* Pb2NbN3 (C2/c): PBEsol+DMFT largest lasting moment of a d shell in the paramagnet 0.017 μB, largest instantaneous moment of a d shell 1.531 μB
* 1L-MoSSe/1L-MoS$_{2}$: r2SCAN+rVV10 binding energy 17.8 meV/Å², spacing 3.49 Å, interface dipole -0.0632 eV